{"formula": "Fe3AuN", "sg": "Pm-3m", "xc": "r2SCAN", "real part ε_1 of the complex permittivity for 633 nm light": 3.0, "optical dielectric constant (imaginary part, 633 nm)": 19}
{"formula": "MgIn5Se8", "sg": "F-43m", "xc": "r2SCAN+rVV10", "real part ε_1 of the complex permittivity for 633 nm light": 6.9, "optical dielectric constant (imaginary part, 633 nm)": 0.17}